Calculated properties

Task: estimate the r2SCAN meta-GGA result for CaMgAl2Si2N6 (space group Pc).
Answer: total magnetic moment per formula unit 0.00 μB

Q: What does r2SCAN+rVV10 give for hexagonal KGeP (space group P6_3mc, hexagonal)?
A: The magnetic moment per formula unit is 0.00 μB.

Task: estimate the r2SCAN+rVV10 result for rhombohedral Sn3Bi2Sb6 (space group R-3m, rhombohedral).
Answer: net moment 0.00 μB/formula unit

Task: estimate the HSE06 hybrid DFT result for Hf2ZrN4 (space group Pnma).
Answer: total spin moment per formula unit 0.00 μB

Task: estimate the GGA-PBE result for monoclinic Na3AlH6 (space group P2_1/c, monoclinic).
Answer: total spin moment 0.00 μB/formula unit

Q: What does r2SCAN meta-GGA give for monoclinic Ca(SCN)2 (space group P2_1/c, monoclinic)?
A: The net moment per formula unit is 0.00 μB.

Task: estimate the r2SCAN meta-GGA result for orthorhombic Mo3B4 (space group Immm, orthorhombic).
Answer: net moment 0.00 μB/formula unit

Q: What does r2SCANh give for monoclinic Mn5O8 (space group C2/m, monoclinic)?
A: The net moment per formula unit is 0.00 μB.

Q: What does r2SCAN meta-GGA give for orthorhombic Ba3Ga2N4 (space group Pnna, orthorhombic)?
A: The net magnetic moment is 0.00 μB per formula unit.

Task: estimate the r2SCAN+rVV10 result for LiSnTeI (space group P4/mmm).
Answer: total magnetic moment per formula unit 0.00 μB

Q: What does GGA-PBEsol give for tetragonal V5Mn4C2 (space group I4/mmm, tetragonal) (remark: the magnetic order is undecided)?
A: The net magnetic moment is 0.73 μB/formula unit.

Q: What does rev-vdW-DF2 give for tetragonal Ta6NbPdSe (space group P4/nmm, tetragonal)?
A: The net magnetic moment is 0.00 μB/formula unit.